Al3AsSb2 in Pmm2, orthorhombic, lattice fixed to that of Ga3AsSb2 / r2SCAN meta-GGA / average nearest-neighbor distance 2.547 Å / mean Al-site bond distance (CN = 4) 2.591 Å
Hf2RhZn, (110)-oriented film, roughly 9 Å in thickness, outermost Rh sites occupied by Au / DFT (PBEsol) / average nearest-neighbor distance 2.785 Å / thickness between the outermost atoms 7.530 Å / minimum distance d_min from a substitution site to any atom in the rest of the slab 2.842 Å
BaCdOSe in P63mc, hexagonal, lattice fixed to that of BaCdOS / r2SCAN meta-GGA / average nearest-neighbor distance 2.352 Å / mean Se-site bond distance (CN = 3) 2.637 Å
Lu2SiSe in R-3m, on the lattice of Sc2SiSe / r2SCAN meta-GGA / average nearest-neighbor distance 2.722 Å / mean Lu-site bond distance (CN = 6) 2.745 Å
γ-CsPbI3, (001) biaxial strain, ε_∥ = +1%, ε_⊥ = 0 / HSE06 hybrid DFT / average nearest-neighbor distance 3.352 Å / minimum distance from Cs to its nearest neighbors 3.995 Å / distance from Cs to its farthest first-shell neighbor 4.578 Å
SrPtCuGa2 in P4/nmm, tetragonal, (001) biaxial strain, ε_∥ = +1.5%, ε_⊥ = 0 / r2SCAN meta-GGA / average nearest-neighbor distance 2.693 Å / minimum distance from Sr to its nearest neighbors 3.312 Å / distance from Sr to its farthest first-shell neighbor 3.833 Å
RuAsSe(001) surface in P21/c, monoclinic, t_film = 8.5 Å / r2SCAN meta-GGA / average nearest-neighbor distance 2.367 Å / film thickness (nucleus to nucleus) 6.590 Å / smallest interatomic separation 2.308 Å
ordered Hf0.5Zr0.5O2 in Pmmn, orthorhombic, [010], [100] shear strain component = +0.75% / DFT (PBEsol) / average nearest-neighbor distance 2.067 Å / minimum distance from Hf to its nearest neighbors 2.064 Å / distance from Hf to its farthest first-shell neighbor 2.065 Å